DFT results

When hexagonal Bi₂WLu₆ [P6̄2m, hexagonal] is calculated with r2SCAN, harmonic, at constant volume, the lattice specific heat at 298 K in the harmonic approximation (r2SCAN) is 220.5 J/(mol K).
We ran r2SCAN on LaMg2GaN [Cmcm] and found that its hull distance is 84 meV atom⁻¹, its E_coh is 3.71 eV per atom, its density of states at the Fermi level is 0.19 per eV per atom, its Sommerfeld parameter γ from the bare DOS at EF is 2.20 mJ/(mol K²) and its density ρ is 4.73 g/cm^3.
When NiCo3 [P4/nmm] is calculated with PBEsol+DMFT, the electronic specific-heat coefficient γ is 50.96 mJ/(mol K²).
When cubic Pt₄Ti₄SiGe₃ [P4̄3m, cubic] is calculated with PET-OMAD-S (machine-learned potential), the directionally averaged linear coefficient of thermal expansion (CTE) at 300 K is 7.524 ppm/K, the average Grüneisen parameter at 300 K is 1.634, the Cp at 300 K is 277.9 J/(mol K) and the entropy at 298.15 K is 358.1 J/(mol K).